DFT results

| compound | space group | method | remark | result |
|---|---|---|---|---|
| CsP4N7 | Pnma | r2SCAN | - | b-axis hole mass mh,b 0.72 m0; hole effective mass along the c axis 3.5 m0 |
| non-crystalline Ta0.42Hf0.3Sr0.15Zr0.13O2.06 | - | r²SCAN+rVV10 | a learned potential made the glass | harmonic specific heat at 500 K 0.362 J g⁻¹ K⁻¹; harmonic specific heat at 600 K 0.374 J g⁻¹ K⁻¹ |